Computed values

With optB88-vdW, we obtain for TaRb2CsTe4 (space group I-42m) a unit cell volume (Z = 2) of 706.1 Å³.